Simulation summary

r²SCAN+rVV10 predicts that Ag2CaSiSe4 (space group I222, no. 23) has a volume of the unit cell (16 atoms) of 381.0 Å³.
PBE+D3(BJ) gives B4SbP3 (space group P-43m, no. 215) a volume of the unit cell (8 atoms) of 102.8 Å³.
SevenNet-0 (machine-learned potential) predicts that AlMn2ErAs (space group I4mm, no. 107) has a volume of the unit cell (Z = 2) of 165.2 Å³ and a volume per atom of 16.52 Å³.
PBEsol predicts that orthorhombic MgSiN2 (space group Pna21, no. 33) has a volume of the unit cell (Z = 4) of 170.5 Å³ and a volume per atom of 10.66 Å³.
PBEsol gives VW2NbSi5 (space group Cm, no. 8) a volume of the unit cell of 249.2 Å³, a number of atoms in the cell of 18 and a volume per atom of 13.84 Å³.
r²SCAN+rVV10 gives MoHfO5 (space group Pbcm, no. 57) a volume of the unit cell (Z = 4) of 350.6 Å³.
r2SCAN predicts that YIn3S6 (space group P21/m) has a volume of the unit cell of 435.0 Å³, a number of atoms in the cell of 20 and a volume per atom of 21.75 Å³.
PBE+D3 predicts that B2 AuSc has a volume of the unit cell (2 atoms) of 37.88 Å³ and a volume per atom of 18.94 Å³.
r2SCAN gives Nb3TaC4 (space group Cmmm, no. 65) a volume of the unit cell (16 atoms) of 179.5 Å³.
HSE06 gives Pb3Sn2HgS6 (space group C2/m) a volume of the unit cell (Z = 2) of 612.5 Å³ and a volume per atom of 25.52 Å³.
r2SCAN gives Al2Mo3Si4 (space group C2, no. 5) a volume of the unit cell (18 atoms) of 249.7 Å³ and a volume per atom of 13.87 Å³.
r2SCAN predicts that PdTiSi2 (space group Pmc21, no. 26) has a volume of the unit cell (Z = 2) of 118.0 Å³.
PET-OMAD-S (machine-learned potential) predicts that Na3K2Cl5 (space group I4/mmm, no. 139) has a volume of the unit cell of 514.8 Å³ and a number of atoms in the cell of 20.
r²SCAN+rVV10 predicts that V2Ag4O7 (space group R-3, no. 148) has a volume of the unit cell (hexagonal axes, 39 atoms) of 775.7 Å³.
EAM (force field) predicts that Heusler AlTiZr2 has a volume of the unit cell of 328.0 Å³, a number of formula units Z of 4 and a volume per atom of 20.50 Å³.
PBE gives B1 NbC a volume of the unit cell of 89.69 Å³ and a number of formula units Z of 4.